Calculated properties

Zn(NH₃)CO₃ (space group Pna2₁), N vacancy | r2SCAN+rVV10 with HSE06 band edges | free-to-bound emission linewidth at room temperature (hole capture in charge state 0) 1.16 eV
BaCaSnF₈ (space group Cm) | PET-MAD-S 1.6 (machine-learned potential) | volume per atom 16 Å^3/atom
Cr₃Al₂C (space group P4₁32), double counting: fixed, bands: r2scan, kelvin: 600 | r2SCAN+DMFT at 600 K with a fixed double counting, paramagnetic | band gap of the paramagnetic state from DMFT 0.0 eV | DMFT long-time local moment along one axis in the paramagnetic state, maximum over sites 0.90 μB | largest instantaneous local magnetic moment along one axis from DMFT 2.15 μB
VMn2 (space group I4/mmm) | DFT-LDA | frequency of the lowest Γ-point optical mode (negative values denote imaginary frequencies) 179.6 cm^-1